Within r²SCAN, tetragonal In<sub>4</sub>KNi (P4/nbm) is found to have a unit cell volume of 337.9 Å³ and a number of atoms in the cell of 12.